Computed values

cubic Cl<sub>6</sub>Fr<sub>2</sub>InY (No. 225) by r²SCAN+rVV10 -> electron density of states mass 2.5 m_e, effective density of conduction states at 300 K 1e+20 per cm³, distance to the next conduction band 0.15 eV, hole mass 0.73 m_e, hole density of states mass 1.7 m_e, effective density of valence states at 300 K 5.5e+19 per cm³
CaPuIrO6 (P-31c) by DFT (r2SCAN) -> electron density of states mass 8.3 m_e, effective density of conduction states at 300 K 6e+20 per cm³, distance to the next conduction band of its spin 0.02 eV, hole mass 1.3 m_e, hole density of states mass 3.2 m_e, effective density of valence states at 300 K 1.5e+20 per cm³
monoclinic H<sub>3</sub>ISi (No. 14) by r²SCAN+rVV10 -> electron density of states mass 1.5 m_e, effective density of conduction states at 300 K 4.5e+19 per cm³, distance to the next conduction band 0.00 eV, hole mass 5.5 m_e, hole density of states mass 13 m_e, effective density of valence states at 300 K 1.2e+21 per cm³
trigonal Cs<sub>3</sub>O<sub>8</sub>Te<sub>2</sub>Tl (No. 164) by DFT (r2SCAN) -> electron density of states mass 0.81 m_e, effective density of conduction states at 300 K 1.8e+19 per cm³, distance to the next conduction band 1.11 eV, hole mass 3.7 m_e, hole density of states mass 5.5 m_e, effective density of valence states at 300 K 3.2e+20 per cm³
orthorhombic Ba<sub>2</sub>La<sub>2</sub>Mn<sub>4</sub>O<sub>11</sub> (No. 65) by r²SCAN+U -> electron density of states mass 1.4 m_e, effective density of conduction states at 300 K 4.1e+19 per cm³, distance to the next conduction band of its spin 0.23 eV, hole mass 0.78 m_e, hole density of states mass 5.0 m_e, effective density of valence states at 300 K 2.8e+20 per cm³
rhombohedral Mn<sub>2</sub>NiO<sub>24</sub>P<sub>6</sub>V<sub>3</sub> (No. 146) by r²SCAN+U -> electron density of states mass 20 m_e, effective density of conduction states at 300 K 2.2e+21 per cm³, distance to the next conduction band of its spin 0.00 eV, distance to the conduction bottom of the other spin 0.00 eV, hole density of states mass 15 m_e, effective density of valence states at 300 K 1.4e+21 per cm³
hexagonal Br<sub>3</sub>FrNi (No. 194) by r²SCAN+U+rVV10 -> electron density of states mass 8.4 m_e, effective density of conduction states at 300 K 6.1e+20 per cm³, distance to the next conduction band of its spin 0.00 eV, hole mass 2.8 m_e, hole density of states mass 7.4 m_e, effective density of valence states at 300 K 5.1e+20 per cm³
cubic F<sub>6</sub>LaV (No. 225) by r²SCAN+U -> electron density of states mass 3.7 m_e, effective density of conduction states at 300 K 1.8e+20 per cm³, distance to the next conduction band of its spin 2.04 eV, distance to the conduction bottom of the other spin 1.20 eV, hole mass 20 m_e, hole density of states mass 17 m_e
monoclinic K<sub>3</sub>Pb<sub>2</sub>S<sub>6</sub>Ta (No. 12) by r²SCAN+rVV10 -> electron density of states mass 7.0 m_e, effective density of conduction states at 300 K 4.7e+20 per cm³, distance to the next conduction band 0.00 eV, hole mass 0.39 m_e, hole density of states mass 2.5 m_e, effective density of valence states at 300 K 9.7e+19 per cm³
cubic As<sub>4</sub>Pt<sub>3</sub>Zr<sub>3</sub> (No. 220) by DFT (r2SCAN) -> electron density of states mass 4.0 m_e, effective density of conduction states at 300 K 2e+20 per cm³, distance to the next conduction band 0.00 eV, hole mass 1.3 m_e, hole density of states mass 8.1 m_e, effective density of valence states at 300 K 5.8e+20 per cm³
RbLi2Ga2(BO3)3 (P2/c) by DFT (r2SCAN) -> electron density of states mass 0.52 m_e, effective density of conduction states at 300 K 9.5e+18 per cm³, distance to the next conduction band 0.78 eV, hole mass 21 m_e, hole density of states mass 19 m_e, effective density of valence states at 300 K 2.1e+21 per cm³
cubic K<sub>10</sub>Si<sub>12</sub>Sr (No. 217) by DFT (r2SCAN) -> electron density of states mass 5.5 m_e, effective density of conduction states at 300 K 3.2e+20 per cm³, distance to the next conduction band 0.00 eV, hole mass 7.4 m_e, hole density of states mass 12 m_e, effective density of valence states at 300 K 1.1e+21 per cm³